TiNb2Mo3 (Cmmm, no. 65) by OFR2 (remark: doubtful: it includes the strain energy of another functional's geometry) => heat of formation -0.10 eV atom⁻¹
NbZrTa2Si2 (Fmm2, no. 42) by DFT-PBEsol => K_0 195 GPa
C15H9Br2NO3 (P-1, no. 2) by r2SCAN+rVV10 => closest C–H contact distance 1.08 angstrom, closest O–N contact distance 1.23 angstrom, closest C–C contact distance 1.34 angstrom, closest C–O contact distance 1.34 angstrom, closest C–Br contact distance 1.89 angstrom
BiSnSe (R3m, no. 160) by r2SCAN+rVV10 => plasma energy ħω_p 1.06 eV, rms band velocity at the Fermi level 3.39 ×10⁵ m/s, figure of merit ρ_0λ 165 ×10⁻¹⁶ Ω m², ω_p,min 1.05 eV, largest principal plasma frequency 1.08 eV, ρ × λ (best axis) 155 ×10⁻¹⁶ Ω m²